With r²SCAN+rVV10, we obtain for C<sub>11</sub>H<sub>8</sub>IN<sub>3</sub>O (P-1) a unit cell volume of 514.6 Å³ and a number of formula units Z of 2.